formula; symmetry; system; method; remark; E − E(Pm ordering) [meV/atom]
VMo3B4; Cmc21; Cmc21 order with 40% unlike pairs; optB88-vdW; doubtful: it includes the strain energy of another functional's geometry; 3.283